Calculated properties

* Hf₂ZrS₆ in C2/m: r²SCAN+rVV10 gravimetric heat capacity at constant volume (298 K) 0.316 J/g·K